Simulation summary

orthorhombic CuGaZn<sub>3</sub> in Cmcm, #63, (100) slab, film thickness 8.6 Å
functional: DFT (LDA)
electron work function: 4.79 eV

monoclinic Cs<sub>2</sub>S<sub>4</sub>SrZn<sub>2</sub> in C2/m, #12
functional: r²SCAN+rVV10
m<sub>e</sub>* (DOS): 0.33 m0
N<sub>c</sub> at 300 K: 4.7e+18 cm^-3
gap to the next-higher conduction band: 0.26 eV
hole effective mass m<sub>p</sub>*: 1.4 m0
DOS effective mass m*<sub>DOS</sub> (holes): 4.1 m0
VB effective density of states at 300 K: 2.1e+20 cm^-3

orthorhombic Ni<sub>5</sub>Ti in Cmmm, #65, (010) slab, film thickness 5.3 Å
functional: DFT (LDA)
electron work function: 4.42 eV

monoclinic In<sub>2</sub>La<sub>2</sub>Pd in C2/m, #12
functional: DFT-r2SCAN
real part of the dielectric constant at a wavelength of 633 nm: -2.3
imaginary part of the dielectric constant at a wavelength of 633 nm: 17

monoclinic C<sub>13</sub>H<sub>10</sub>Br<sub>2</sub>N<sub>2</sub> in C2/c, #15
functional: DFT-HSE06
computed minimum direct energy gap: 4.48 eV
computed energy gap including spin-orbit interaction: 4.42 eV

tetragonal Li<sub>2</sub>NaNpO<sub>4</sub> in I-4m2, #119
functional: r²SCAN+U
net magnetization: 0.00 μB/atom

orthorhombic Co<sub>2</sub>Mo<sub>3</sub>Ni<sub>2</sub>Ta in Fmm2, #42
functional: HSE12s
remark: doubtful: the k-mesh, or the interpolation on it, may be too coarse
average DOS within approximately ±0.2 eV of the Fermi level: 0.498 states/eV per atom

CaCuCo2F8 in Cmmm
functional: r²SCAN+U shifted to the HSE06 gap
index of refraction for a-polarized light (589 nm): 1.55
refractive index at 589 nm for light polarized along b: 1.47
n<sub>c</sub>(589 nm): 1.55

orthorhombic C<sub>2</sub>NOZr<sub>4</sub> in Imma, #74
functional: SevenNet-l3i5 (machine-learned potential)
transverse elastic wave velocity in the polycrystal: 3.910 km/s
Debye characteristic temperature from elastic data: 556.1 K

Co(OH)2 in C2/m
functional: r²SCAN+U+rVV10
second-order elastic constant C<sub>46</sub>: 4.4 GPa

tetragonal Al<sub>2</sub>MgTe<sub>4</sub> in I-4, #82, holes in the valence band
functional: r²SCAN+SOC
peak τ-scaled power factor σS²/τ at 300 K: 9.2 ×10¹⁰ W/(m K² s)
peak τ-scaled power factor σS²/τ at 600 K: 25 ×10¹⁰ W/(m K² s)
peak τ-scaled power factor σS²/τ at 900 K: 37 ×10¹⁰ W/(m K² s)

orthorhombic C<sub>3</sub>NbTi<sub>2</sub> in Pnma, #62
functional: PBEsol+DMFT at 600 K with a fixed double counting
magnetic-ion PDOS normalized to the total DOS at the poorer DMFT gap edge (0 when the gap is absent or determined by a wide band): 0.00 %